## SrRh2Ga2B (space group P4/mmm)
r2SCAN meta-GGA results
reflectance (450 nm): 43 %
reflectance (550 nm): 40 %
reflectance (633 nm): 39 %
reflectance (650 nm): 43 %

## β-diniobium carbide
r2SCAN meta-GGA results
reflectance (450 nm): 49 %
reflectance (550 nm): 53 %
reflectance (633 nm): 54 %
reflectance (650 nm): 53 %

## tantalum (space group P-421m)
r2SCAN meta-GGA results
reflectance (450 nm): 56 %
reflectance (550 nm): 60 %
reflectance (633 nm): 61 %
reflectance (650 nm): 61 %

## CaMg4Ag2 (space group Cmmm)
r2SCAN meta-GGA results
reflectance (450 nm): 75 %
reflectance (550 nm): 81 %
reflectance (633 nm): 82 %
reflectance (650 nm): 83 %

## CoNi2Ir (space group Pmm2)
r2SCAN meta-GGA results
reflectance (450 nm): 67 %
reflectance (550 nm): 70 %
reflectance (633 nm): 69 %
reflectance (650 nm): 69 %

## La2RhAu3Ge4 (space group P-4m2)
r2SCAN meta-GGA results
reflectance (450 nm): 49 %
reflectance (550 nm): 52 %
reflectance (633 nm): 52 %
reflectance (650 nm): 53 %

## CaAg2Zn10 (space group Fmmm)
r2SCAN meta-GGA results
reflectance (450 nm): 70 %
reflectance (550 nm): 74 %
reflectance (633 nm): 78 %
reflectance (650 nm): 78 %

## BaCa4Mg (space group P4/mmm)
r2SCAN meta-GGA results
reflectance (450 nm): 56 %
reflectance (550 nm): 63 %
reflectance (633 nm): 69 %
reflectance (650 nm): 69 %

## La4GeTeSe2 (space group P2/m)
r2SCAN+rVV10 results
reflectance (450 nm): 26 %
reflectance (550 nm): 26 %
reflectance (633 nm): 28 %
reflectance (650 nm): 29 %

## KRhHfS3 (space group P21/m)
r2SCAN meta-GGA results
reflectance (450 nm): 27 %
reflectance (550 nm): 21 %
reflectance (633 nm): 19 %
reflectance (650 nm): 19 %

## ScZr5P6 (space group C2/m)
r2SCAN meta-GGA results
reflectance (450 nm): 38 %
reflectance (550 nm): 35 %
reflectance (633 nm): 35 %
reflectance (650 nm): 35 %

## La3Ni4 (space group Cmcm)
r2SCAN meta-GGA results
reflectance (450 nm): 54 %
reflectance (550 nm): 56 %
reflectance (633 nm): 57 %
reflectance (650 nm): 57 %

## rock-salt LaS (space group Fm-3m)
r2SCAN+rVV10 results
reflectance (450 nm): 25 %
reflectance (550 nm): 28 %
reflectance (633 nm): 65 %
reflectance (650 nm): 68 %

## Ca2Pd3Sn (space group R-3m)
r2SCAN meta-GGA results
reflectance (450 nm): 51 %
reflectance (550 nm): 65 %
reflectance (633 nm): 68 %
reflectance (650 nm): 68 %

## La2Rh4Ga3Sn (space group P-4m2)
r2SCAN meta-GGA results
reflectance (450 nm): 50 %
reflectance (550 nm): 56 %
reflectance (633 nm): 53 %
reflectance (650 nm): 53 %

## V2RhIr5 (space group Amm2)
r2SCAN meta-GGA results
reflectance (450 nm): 71 %
reflectance (550 nm): 67 %
reflectance (633 nm): 66 %
reflectance (650 nm): 65 %

## TaNbSb4 (space group Cm)
r2SCAN meta-GGA results
reflectance (450 nm): 51 %
reflectance (550 nm): 48 %
reflectance (633 nm): 49 %
reflectance (650 nm): 49 %

## YRh2Si (space group Cmcm)
r2SCAN meta-GGA results
reflectance (450 nm): 55 %
reflectance (550 nm): 56 %
reflectance (633 nm): 60 %
reflectance (650 nm): 60 %

## YRu4P3 (space group P4/mmm)
r2SCAN meta-GGA results
reflectance (450 nm): 48 %
reflectance (550 nm): 46 %
reflectance (633 nm): 42 %
reflectance (650 nm): 42 %

## BaAg2GaSe4 (space group I222)
r2SCAN+rVV10 results
reflectance (450 nm): 26 %
reflectance (550 nm): 19 %
reflectance (633 nm): 18 %
reflectance (650 nm): 18 %

## CaYbNi4Ge2 (space group P-6m2)
r2SCAN meta-GGA results
reflectance (450 nm): 45 %
reflectance (550 nm): 45 %
reflectance (633 nm): 54 %
reflectance (650 nm): 56 %

## Sr3MgGa (space group Cmcm)
r2SCAN meta-GGA results
reflectance (450 nm): 58 %
reflectance (550 nm): 53 %
reflectance (633 nm): 63 %
reflectance (650 nm): 65 %

## PdGe4 (space group Ccce)
r2SCAN meta-GGA results
reflectance (450 nm): 69 %
reflectance (550 nm): 67 %
reflectance (633 nm): 66 %
reflectance (650 nm): 66 %

## Zr4Os2C (space group Fd-3m)
r2SCAN meta-GGA results
reflectance (450 nm): 50 %
reflectance (550 nm): 57 %
reflectance (633 nm): 60 %
reflectance (650 nm): 60 %

## Zr2ZnAl3 (space group R-3m)
r2SCAN meta-GGA results
reflectance (450 nm): 53 %
reflectance (550 nm): 54 %
reflectance (633 nm): 56 %
reflectance (650 nm): 55 %

## MgFeRhPt (space group F-43m)
r2SCAN meta-GGA results
reflectance (450 nm): 56 %
reflectance (550 nm): 54 %
reflectance (633 nm): 56 %
reflectance (650 nm): 57 %

## Tm2Mo2C3 (space group C2/m)
r2SCAN meta-GGA results
reflectance (450 nm): 42 %
reflectance (550 nm): 43 %
reflectance (633 nm): 45 %
reflectance (650 nm): 45 %

## BiNiSe (space group P213)
r2SCAN meta-GGA results
reflectance (450 nm): 56 %
reflectance (550 nm): 52 %
reflectance (633 nm): 51 %
reflectance (650 nm): 51 %

## Sc2FeCu (space group Fm-3m)
r2SCAN meta-GGA results
reflectance (450 nm): 36 %
reflectance (550 nm): 60 %
reflectance (633 nm): 65 %
reflectance (650 nm): 65 %

## Ba3CaPd (space group Pm-3m)
r2SCAN meta-GGA results
reflectance (450 nm): 35 %
reflectance (550 nm): 57 %
reflectance (633 nm): 63 %
reflectance (650 nm): 65 %

## CaMg4Ga2 (space group P42/mnm)
r2SCAN meta-GGA results
reflectance (450 nm): 67 %
reflectance (550 nm): 69 %
reflectance (633 nm): 67 %
reflectance (650 nm): 68 %

## YCu2Au4Al (space group R-3m)
r2SCAN meta-GGA results
reflectance (450 nm): 53 %
reflectance (550 nm): 60 %
reflectance (633 nm): 76 %
reflectance (650 nm): 77 %